* Y-Pd-Ni-Zn compound Y4PdNi2Zn [R-3m]: BEEF-vdW unit-cell volume (hexagonal axes) 506.5 Å³, number of formula units Z 3